Simulation summary

SnSe2 [I-42d] | r2SCAN+rVV10 | volume of the conventional unit cell 365.6 Å³ | number of formula units Z 4 | volume per atom 30.47 Å³
Pd6CoIn2 [C2/m] | GGA-PBEsol | cell volume (Z = 2) 275.3 Å³
Sr3GeSe4 [Pm-3m] | PET-MAD-S 1.6 (machine-learned potential) | unit cell volume 232.8 Å³ | number of atoms in the cell 8
Fr9Bi2Sb [Immm] | PET-MAD-S 1.6 (machine-learned potential) (remark: doubtful: it relaxed to a cell whose proportions differ from the given one's by over 8%) | cell volume V (24 atoms) 1427 Å³ | volume per atom 59.45 Å³
Ca2InN [Cmcm] | r²SCAN | unit cell volume 351.7 Å³ | number of atoms in the cell 16 | volume per atom 21.98 Å³
HfZr3Zn4 [Im-3m] | r²SCAN | volume of the conventional unit cell (16 atoms) 290.7 Å³
MoCu2Al [P4/mmm] | DFT-LDA | unit cell volume (4 atoms) 51.15 Å³ | volume per atom 12.79 Å³
Ga7P4Sb3 [R3m] | GGA-PBEsol | volume of the conventional unit cell (hexagonal axes) 990.2 Å³ | number of formula units Z 3
Pd2Ni2SiGe3 [Pm] | r²SCAN | volume of the unit cell 115.3 Å³ | number of formula units Z 1
TiMo2NbSi4 [Pmm2] | GGA-PBEsol | conventional cell volume (8 atoms) 117.3 Å³
YNbO4 [P21] | TPSS | volume of the unit cell 146.6 Å³ | number of atoms in the cell 12 | volume per atom 12.22 Å³
Sc2Cu2Al2InSn [Cmmm] | PET-MAD-S 1.6 (machine-learned potential) | cell volume V (16 atoms) 284.3 Å³ | volume per atom 17.77 Å³
CaV2O6 [C2/m] | r2SCAN+rVV10 | volume of the unit cell (Z = 2) 241.9 Å³
Ru3Sn7 [Im-3m] | LAK | volume of the unit cell 872.8 Å³ | number of atoms in the cell 40
c-ZrO2 | GGA-PBEsol | volume of the unit cell 129.1 Å³ | number of formula units Z 4 | volume per atom 10.76 Å³
elpasolite Cs2LiLaBr6 | GGA-PBEsol | cell volume V 1387 Å³ | number of atoms in the cell 40
K2SrCdBiSb [Pmc21] | r2SCAN+rVV10 | conventional cell volume 407.8 Å³ | number of atoms in the cell 12
TiAgF6 [P-1] | r²SCAN | unit cell volume (8 atoms) 109.2 Å³
delafossite CuScO2 [R-3m] | GGA-PBEsol | conventional cell volume (hexagonal axes) 150.4 Å³ | number of formula units Z 3
Zr3PtPd2Al3 [P-62m] | GGA-PBEsol | unit-cell volume 156.8 Å³ | number of formula units Z 1
ScSiTe3 [R-3] | HSE06+D3 | volume of the unit cell (hexagonal axes, Z = 6) 846.9 Å³
Ruddlesden-Popper Sr2HfO4 | BLYP | cell volume V 224.5 Å³ | number of formula units Z 2
Li2ZnSnSeTe3 [Cm] | GGA-PBEsol | unit cell volume 457.0 Å³ | number of formula units Z 2 | volume per atom 28.56 Å³
Y4Ni3PdAs4 [Pmm2] | GGA-PBEsol | cell volume 217.9 Å³ | number of atoms in the cell 12